Formula; Space group; Method; Distance to the next valence band [eV]
ZnSrO2; R-3m; r²SCAN; 0.00
OsSbSe; P2_1/c; r²SCAN; 0.00
BaP4Te2; Pnma; r2SCAN+rVV10; 0.03
Na3Bi2ScS6; C2/m; r²SCAN; 0.73
In2SrS4; Fddd; r2SCAN+rVV10; 0.00
K3Sr2PaS6; C2/m; r2SCAN+rVV10; 0.14
PtTl3Li3O8; R-3m; r²SCAN; 0.00
K2Zn(SeO4)2·6H2O; P21/c; r²SCAN; 0.00
double perovskite TiMgNd2O6; -; r²SCAN; 0.00
CaFr2At4; I4/mmm; r2SCAN+rVV10; 0.01
MgKCl3; P4/mbm; r²SCAN; 0.00
Al2TlLiBr8; P-3; r2SCAN+rVV10; 0.00